| crystal | space group | system | theory | remark | energy of formation [eV] |
|---|---|---|---|---|---|
| Pt4Sr3Zn4 | #71 | neutral Zn_Pt defect (3-fold site), pure-element reservoirs, 33-atom supercell | r2SCAN+SOC | doubtful: it includes the strain energy of another functional's geometry | 0.9 |